Computed values

orthorhombic ErCoZn [Imma]
functional: HSE06
remark: doubtful
cell volume V (Z = 4): 217.4 Å³
volume per atom: 18.12 Å³

AcAgTe2 [P-421m]
functional: r2SCAN+rVV10
cell volume V: 288.2 Å³
number of formula units Z: 2

monoclinic Si₃GeC₂ [Cc]
functional: r²SCAN
cell volume V (24 atoms): 318.3 Å³

tetragonal CaV₂O₆ [P4/mmm]
functional: r²SCAN
cell volume V: 101.8 Å³
number of atoms in the cell: 9

rock-salt YP [Fm-3m]
functional: r²SCAN
cell volume V (8 atoms): 183.5 Å³

tetragonal PtCu₁₅Zn₄ [P4/mmm]
functional: r²SCAN
cell volume V: 240.8 Å³
number of formula units Z: 1

cubic Sr₂Ge [Fm3̄m]
functional: r²SCAN
cell volume V: 447.0 Å³
number of formula units Z: 4
volume per atom: 37.25 Å³

GaBSb2 [R3m]
functional: PBE
cell volume V (hexagonal axes, 12 atoms): 287.3 Å³

tetragonal SiSeS [I4₁/a]
functional: r²SCAN
cell volume V (48 atoms): 1978 Å³

orthorhombic TmPdSn [Pnma]
functional: r²SCAN
cell volume V (12 atoms): 255.8 Å³

trigonal Cd₂HgZn₃Te₆ [P3m1]
functional: PBEsol
cell volume V (12 atoms): 372.0 Å³
volume per atom: 31.00 Å³

rhombohedral Ca₃GeN₃ [R3̄]
functional: HSE06
cell volume V (hexagonal axes, Z = 6): 678.3 Å³